First-principles data

| Formula | Space group | Theory | Result |
|---|---|---|---|
| bcc vanadium | - | PBE | unit cell volume (2 atoms) 26.93 Å³ |
| wurtzite magnesium telluride | P6_3mc | MACE-MPA-0 (machine-learned potential) | volume of the unit cell 137.9 Å³; number of atoms in the cell 4 |
| lithium zirconium nitride | P-3m1 | PBEsol | volume of the conventional unit cell 49.92 Å³; number of atoms in the cell 5 |
| GeSi3O8 | C2 | SevenNet-0 (machine-learned potential) | unit cell volume 368.7 Å³; number of formula units Z 2 |
| NaCaNdF6 | P3 | r²SCAN | unit-cell volume (9 atoms) 115.4 Å³ |
| strontium lead hafnium oxide (SrPbHf2O6) | Cm | HSE06 | unit cell volume (20 atoms) 300.8 Å³; volume per atom 15.04 Å³ |
| cesium potassium chloride (CsKCl2) | P4/mmm | PBE | unit-cell volume 155.9 Å³; number of formula units Z 1; volume per atom 38.99 Å³ |
| aluminum gallium sulfide (AlGaS3) | R3c | PW91 | cell volume (hexagonal axes, Z = 6) 542.8 Å³ |
| copper stannate | P-1 | r2SCAN+U | unit cell volume (10 atoms) 115.8 Å³ |
| C16H4F6P2O2 | P-1 | rVV10 | unit cell volume 352.9 Å³; number of formula units Z 1; volume per atom 11.76 Å³ |
| gallium aluminum nitride (Ga2AlN3) | P6_3mc | r²SCAN | cell volume V (Z = 2) 133.1 Å³ |
| Ag7Co7Au6Rh6O26 | R-3 | r2SCAN+U | cell volume (hexagonal axes, Z = 3) 1835 Å³ |